DFT results

Pb1 Sr3 Te4 (Pm-3m) | PET-OMAD-S (machine-learned potential) | bulk modulus K 35 GPa
3C-carborundum (F-43m), +0.5% biaxial strain in the (001) plane | PET-MAD-S 1.6 (machine-learned potential) | isotropic average of the lattice thermal conductivity tensor at 300 K 463.2 W m⁻¹ K⁻¹ | phonon thermal conductivity κ_ph in the plane normal to c at 300 K 465.1 W m⁻¹ K⁻¹ | c-axis component of the lattice thermal conductivity tensor at 300 K 459.5 W m⁻¹ K⁻¹ | Tr(κ_L)/3 at 300 K with zero isotopic mass variance 524.3 W m⁻¹ K⁻¹ [measured: unstrained SiC (β (3C), F-43m): thermal conductivity 490 W/(m K) (single crystal, 300 K); unstrained SiC (β, F-43m): thermal conductivity 4.9 W/(cm K)]
Mn1 O3 Pt1 (R-3) | r²SCAN+rVV10 | V/N 11.2 A^3/atom
B1 C1 O1 Sc1, two-dimensional (2D) nanosheet | GGA-PBEsol | minimum optical phonon frequency ω_min at the Γ point (imaginary modes negative) -133.1 cm^-1
L21 Ni2MnGa | r2SCAN meta-GGA | largest site-resolved magnetic moment 3.65 μB | J_s 1.15 T | magnitude of the spin polarisation of the Fermi-level density of states 57 % | min(E_non-FM) − E_FM 40 meV per magnetic atom [measured: ordered moment 3.05 μB (for Mn, 220 K, powder neutron diffraction), saturation magnetisation 0.603 T (Heusler, 290 K)]
Mo2CH (I4_1/amd) | r2SCAN meta-GGA | formation energy from the elements -0.08 eV per atom
Cs1 Se3 Ta1 (Cmc2_1) | r²SCAN+rVV10 | theoretical density 6.05 g/cm3 | cohesive energy (E_coh) 4.62 eV per atom
defect chalcopyrite cadmium indium selenide (I-4) | GGA-PBEsol | orientationally averaged effective hole mass (harmonic average) 0.219 mₑ
fluorite cadmium difluoride (Fm-3m), at 2.5 GPa | DFT-LDA | computed bandgap energy 3.07 eV [measured: CdF2 (Fm-3m) at ambient pressure: band gap 8.0 eV (approximate)]
Al1 Ga1 O5 Si1 (P-1) | r2SCAN meta-GGA | magnetization M 0.00 μB/atom
Ta5WPb (P4/nmm) | r²SCAN+rVV10 | theoretical density 15.98 g/cm3 | cohesive energy (E_coh) 7.54 eV per atom | electronic DOS g(E_F) 0.856 per eV per atom
spinel MgAl2Se4 | r2SCAN meta-GGA | orientationally averaged effective hole mass (harmonic average) 0.643 mₑ
titanium(IV) oxide-II, temperature: 300 | r2SCAN meta-GGA | phonon thermal conductivity κ_ph in the direction where it is highest, from the Boltzmann equation with r2SCAN at 300 K 9.08 W m⁻¹ K⁻¹ | κ_lat along the lowest-conductivity axis (T = 300 K, BTE, r²SCAN) 5.62 W m⁻¹ K⁻¹ | max-to-min anisotropy ratio of the phonon thermal conductivity at 300 K from r²SCAN BTE calculations 1.61 | direction-averaged phonon thermal conductivity of the isotopically pure crystal at 300 K from the Boltzmann transport equation with r2SCAN 7.63 W m⁻¹ K⁻¹ | mean relative phonon linewidth at 300 K (r2SCAN) 2.8 % | Λ_50 at 300 K (phonon BTE, r2SCAN) 21.2 nm
rock-salt caesium bromide (Fm-3m) | GGA-PBEsol | theoretical density 3.787 g/cm3 | mean nearest-neighbour (NN) spacing 3.600 Å | lattice parameter along the a axis 7.200 Å | average distance from the Cs site to its 6 nearest neighbors 3.600 Å [measured: a = 7.23 Å (β, rock-salt); CsBr (CsCl type, Pm-3m): density 4.44 g/cm³ (293 K)]
Cs2KAg2Cl5 (Immm) | r2SCAN meta-GGA | theoretical density 3.57 g/cm3 | decomposition energy (negative if stable) 25 meV/atom | cohesive energy (E_coh) 3.04 eV per atom
Cs2 F6 Li1 Tl1 (C2/m) | HSE06 hybrid DFT | computed minimum direct energy gap 5.12 eV